First-principles data

formula, symmetry, theory, result
Zr5Au3, P6_3/mcm, r2SCAN, μ_0M 0.12 T; P(E_F) 10 %
NaCeP4O12, P2_1/c, r²SCAN+U, μ_0M 0.049 T
KHg2RuBr8, P-1, r²SCAN+rVV10, μ_0M 0.033 T
TlSrNpBr6, P-31c, r²SCAN+U, μ_0M 0.13 T